1. C40 tungsten silicide, uniaxially strained by +0.8% along [11-20]: N12 lowest optical phonon at the zone centre (negative if imaginary) 138.0 cm⁻¹
2. orthorhombic Au3Cu5 (Cmmm): EAM (force field) lowest optical phonon at the zone centre (negative if imaginary) 54.71 cm⁻¹
3. rhombohedral CaLa2VO6 (R-3): PET-OMat-S (machine-learned potential) lowest optical phonon at the zone centre (negative if imaginary) 39.58 cm⁻¹
4. tetragonal ZrTiCu (P4/nmm): MACE-MPA-0 (machine-learned potential) lowest optical phonon at the zone centre (negative if imaginary) 81.41 cm⁻¹